At the r2SCAN+rVV10 level, LaMg3Bi3 (space group R-3) shows an elastic stiffness C15 of -5.2 GPa.